Calculated properties

According to HSEsol, SrCuScSe3 in Cmcm has a unit cell volume of 527.5 Å³, a number of formula units Z of 4 and a volume per atom of 21.98 Å³.
According to DFT (LDA), VMnSi2 in F-43m has a unit cell volume of 184.2 Å³ and a number of formula units Z of 4.
At the SevenNet-l3i5 (machine-learned potential) level, SrAl$_{2}$SnO$_{6}$ in I$\bar{4}$2m shows a volume of the conventional unit cell (20 atoms) of 212.2 Å³ and a volume per atom of 10.61 Å³.
At the MACE-MPA-0 (machine-learned potential) level, Mo$_{2}$NiCo in P3m1 shows a volume of the conventional unit cell (Z = 1) of 54.08 Å³.